First-principles data

amorphous Si92Ca8 oxide by r2SCAN+rVV10 (remark: a learned potential made the glass; this method failed its lab check; its conductivities tend to be low) → AF thermal conductivity at room temperature 0.981 W/(m·K), thermal diffusivity at room temperature 0.562 mm²/s
NaPuCl₄ (P4/mmm, no. 123) by r2SCAN+U → average Na Bader charge 0.90 e, average Pu Bader charge 2.10 e, average Cl Bader charge -0.75 e
Cu₂MgMn₄(PO₄)₆ (C2, no. 5) by r2SCAN+U → net magnetization 0.38 μ_B/atom
Ba5Nb3O3F20 (P63/m) by r2SCAN → barium 5p occupation number per atom 6.0, barycentre of the filled part of the Ba 5p band referenced to the valence band edge E_v -8.68 eV, niobium 4d occupation number per atom 2.3, barycentre of the filled part of the Nb 4d band referenced to the valence band edge E_v -2.90 eV, oxygen 2p occupation number per atom 4.8, barycentre of the filled part of the O 2p band referenced to the valence band edge E_v -0.47 eV
GaSb/In0.75Ga0.25As on InAs(001) by HSE06 + spin-orbit coupling → conduction band discontinuity ΔE_c (positive if higher in In₀.₇₅Ga₀.₂₅As) -0.894 eV, valence band discontinuity ΔE_v (positive if higher in GaSb) 0.509 eV, theoretical energy gap of GaSb 0.610 eV, theoretical energy gap of In₀.₇₅Ga₀.₂₅As 0.226 eV
C15H22N2 (P21) by HSE06 → theoretical E_g 3.64 eV
Ca₂ScIn₃O₈ (Cm, no. 8) by evGW@r2SCAN → theoretical E_g 4.62 eV
Gd2MgCrO6 (P-1) by HSE06 → theoretical E_g 2.55 eV
Mg2HfRh4Sn (P4/mmm) by r2SCAN → ρ × λ (worst axis) 25.4 ×10⁻¹⁶ Ω m²
WAs2 (C2/m), +1.2% biaxial strain in the (100) plane by LDA → theoretical E_g 0.00 eV
Zr₄PdZn (Cmmm, no. 65) by HSE06 → K_0 115 GPa
YRhPO (P4/nmm, no. 129) by PBEsol → lowest q = 0 optical phonon frequency ν_opt (minus sign if imaginary) 63.37 cm-1, ab-plane electron-phonon resistivity at room temperature 34.73 micro-ohm cm, c-axis resistivity due to electron-phonon scattering at room temperature 1580 micro-ohm cm, λ_ep 0.550, electron mean free path at room temperature 4.607 nm
CsCr₂Te₄ (P2/m, no. 10) by r2SCAN → K_0 25 GPa
Cu₂RhTiO₆ (P1, no. 1) by r2SCAN → mean atomic volume 10.4 Å³ per atom
orthorhombic platinum silicide (Pnma, no. 62), (1 1 1) facet by r2SCAN → surface energy 1.36 J m-2
CsRb₂Cl₃ (P3̄m1, no. 164) by HSE06 → theoretical minimum direct band gap 6.31 eV, theoretical E_g^SOC 6.27 eV